First-principles data

SrPt12B6 in R-3m
functional: r2SCAN meta-GGA
energy above the convex hull: 83 meV atom⁻¹
cohesion energy: 5.99 eV per atom
electronic DOS g(EF): 0.30 per eV per atom
bare Sommerfeld coefficient: 13.3 mJ/(mol K²)
mass density: 14.72 g/cm^3
formation energy with SOC: -0.315 eV per atom

Hf5AuSb3 in P6_3/mcm
functional: r2SCAN meta-GGA
energy above the convex hull: 0.0 meV atom⁻¹
cohesion energy: 5.35 eV per atom
electronic DOS g(EF): 0.37 per eV per atom
bare Sommerfeld coefficient: 7.92 mJ/(mol K²)
mass density: 12.87 g/cm^3
formation energy with SOC: -0.600 eV per atom